First-principles data

MoWSe2S2 (P-6m2), carriers: holes | a thermal average over PBEsol's bands (fitted to HSE06's, with spin-orbit coupling) | conductivity effective mass of holes from the HSE06 band structure 0.621 m_e